First-principles data

Ba5In2Se8 (space group Fmm2)
functional: DFT-r2SCAN
density ρ: 4.91 g cm⁻³
E_hull (compound itself excluded from the hull): 89 meV per atom
cohesive energy (E_coh): 4.13 eV per atom

Zr8Al4C11 (space group P63/mmc, hexagonal)
functional: DFT-r2SCAN
density ρ: 5.64 g cm⁻³
E_hull (compound itself excluded from the hull): 99 meV per atom
cohesive energy (E_coh): 6.94 eV per atom
DOS(E_F): 0.16 per eV per atom

La2ScAlO6 (space group P21/c, monoclinic)
functional: DFT-r2SCAN
density ρ: 6.13 g cm⁻³
E_hull (compound itself excluded from the hull): 17 meV per atom
cohesive energy (E_coh): 6.95 eV per atom

CuMn2Te4 (space group Fd-3m, cubic)
functional: DFT-r2SCAN
density ρ: 6.29 g cm⁻³
E_hull (compound itself excluded from the hull): -9 meV per atom
cohesive energy (E_coh): 3.16 eV per atom
DOS(E_F): 0.40 per eV per atom

LaAg2Al2 (space group I4/mmm, tetragonal)
functional: DFT-r2SCAN
density ρ: 6.320 g cm⁻³
mean NN distance: 2.767 Å
cell parameter a: 4.530 Å
c lattice constant: 10.46 Å
average nearest-neighbor distance at the 5-coordinate Al site: 2.616 Å

NiPd2Cu5 (space group I4/mmm, tetragonal)
functional: DFT-r2SCAN
density ρ: 9.99 g cm⁻³
E_hull (compound itself excluded from the hull): 45 meV per atom
cohesive energy (E_coh): 4.09 eV per atom
DOS(E_F): 0.50 per eV per atom

Al5O6 (space group C2/m, monoclinic)
functional: DFT-r2SCAN
density ρ: 3.05 g cm⁻³
E_hull (compound itself excluded from the hull): 184 meV per atom
cohesive energy (E_coh): 6.01 eV per atom
DOS(E_F): 0.07 per eV per atom

Co5Zn4 (space group I4/mmm)
functional: DFT-r2SCAN
density ρ: 8.53 g cm⁻³

Co4AlS8 (space group F-43m, cubic)
functional: DFT-r2SCAN
density ρ: 3.98 g cm⁻³

TlSe-type InGaSe2 (space group I4/mcm, tetragonal)
functional: r²SCAN+rVV10
density ρ: 5.62 g cm⁻³
E_hull (compound itself excluded from the hull): 86 meV per atom
cohesive energy (E_coh): 3.35 eV per atom

Ba4Nb2O9 (space group P63/m)
functional: DFT-r2SCAN
density ρ: 5.49 g cm⁻³
E_hull (compound itself excluded from the hull): -5 meV per atom
cohesive energy (E_coh): 6.25 eV per atom

Zr5Ga2Si2 (space group Cmce, orthorhombic)
functional: DFT-r2SCAN
remark: elastically unstable
density ρ: 6.22 g cm⁻³